PBE+D3 run on CsVO3 (caesium metavanadate) (space group Pbcm, #57) finished: unit cell volume (Z = 4) = 390.0 Å³
PET-OMat-S (machine-learned potential) run on 3C-silicon carbide (space group F-43m, #216) finished: unit cell volume (Z = 4) = 83.82 Å³
DFT (PBE) run on NaLuTi2O6 (space group Amm2, #38) finished: unit cell volume (Z = 2) = 237.1 Å³
DFT (PBE) run on ZnNiCr4Se8 (space group F-43m) (remark: doubtful) finished: unit cell volume (Z = 4) = 1140 Å³, volume per atom = 20.36 Å³
DFT (PBEsol) run on Li2TaSbO6 (space group R3, #146) finished: unit cell volume (hexagonal axes, 30 atoms) = 313.3 Å³, volume per atom = 10.44 Å³
r2SCAN meta-GGA run on Sb2S3 (space group Fddd) finished: unit cell volume = 2190 Å³, number of formula units Z = 16, volume per atom = 27.38 Å³
PET-OMat-S (machine-learned potential) run on CaPb2Br5Cl (space group Cm) finished: unit cell volume = 634.4 Å³, number of atoms in the cell = 18
DFT (PBE) run on Sc2InAlGaN5 (space group Cm, #8) finished: unit cell volume = 219.8 Å³, number of formula units Z = 2, volume per atom = 10.99 Å³
HSE06 hybrid DFT run on Mn2OsSi (space group F-43m, #216) (remark: not the ground state) finished: unit cell volume = 219.9 Å³, number of formula units Z = 4, volume per atom = 13.75 Å³
DFT (PBEsol) run on Mn3Co4Ga (space group P4/mmm) finished: unit cell volume = 88.95 Å³, number of formula units Z = 1, volume per atom = 11.12 Å³
vdW-DF3-opt2 run on HfZrO4 (space group P-4m2) finished: unit cell volume (6 atoms) = 67.08 Å³
r2SCAN+U run on Sr18Co12O35 (space group P1, #1) finished: unit cell volume (65 atoms) = 903.5 Å³